Task: estimate the r2SCAN result for Sr<sub>2</sub>Rh<sub>2</sub>ZnGa intermetallic [Ibam].
Answer: E above hull 89 meV atom⁻¹, cohesive energy of the solid 3.60 eV per atom, total DOS at the Fermi energy 0.35 per eV per atom, γ<sub>band</sub> 4.98 mJ/(mol K²) and density ρ 6.29 g/cm3